DFT results

Within VASP (PBEsol with hybrid band edges), BAs:Be ([Be] = 10^18.75 cm⁻³, growth temperature 900 °C, anion share 0.5) (remark: an upper limit) is found to have a base-10 logarithm of the compensating charge per cubic centimeter of 12.

a crystal of silicon grown at 720 °C with boron impurities at a density of 10^18 cm⁻³ was studied in VASP (PBEsol with hybrid band edges) (remark: an upper limit), where its base-10 logarithm of the compensating charge per cubic centimeter equals 12.

Within our DFT code (r²SCAN), a crystal of germanium grown at 575 °C with boron impurities at a density of 10^18.1 cm⁻³ (remark: an upper limit) is found to have a base-10 logarithm of the compensating charge per cubic centimeter of 12.